DFT results

monoclinic ordered Zn0.75Hg0.25Se (Cm) was studied in HSE06 (remark: doubtful: it includes the strain energy of another functional's geometry), where its energy of mixing from ZnSe and HgSe in the P63mc structure equals 17.59 meV/atom.